* Mo1 Sc1 Tc3 Zr1 (R3m, No. 160): r2SCAN magnetic moment per formula unit 0.00 μB